{"formula": "tetragonal FeNi₆Zn", "sg": "No. 123", "xc": "phonons alone in PBEsol, with the spins held in order, at 300 K", "phonon contribution to the electrical resistivity at 300 K [μΩ·cm]": 3.34, "electron mean free path due to electron-phonon scattering at 300 K [nm]": 40.3}